Computed values

Task: estimate the r2SCAN meta-GGA result for Zr3AgC (Cmcm).
Answer: volume 18.4 Å³/atom

Q: What does r2SCAN+U give for IrWO6 (R-3)?
A: The volume is 12.9 Å³/atom.

Task: estimate the PET-OMAD-S (machine-learned potential) result for SnGe5C2 (R3m) (-0.75% biaxial strain in the (0001) plane).
Answer: volume 18.2 Å³/atom

Q: What does r2SCAN meta-GGA give for BaAg3 (Pnma)?
A: The volume is 25.4 Å³/atom.

Task: estimate the r2SCAN meta-GGA result for Ca3Mg2Ag6 (Im-3m).
Answer: volume 23.0 Å³/atom

Task: estimate the HSE06 hybrid DFT result for W2PtNi (Pmm2).
Answer: volume 14.2 Å³/atom

Task: estimate the HSE06 hybrid DFT result for AuAg4 (I4/m).
Answer: volume 17.7 Å³/atom

Task: estimate the PET-OMAD-S (machine-learned potential) result for MgAu2Al (P6_3/mmc).
Answer: volume 17.6 Å³/atom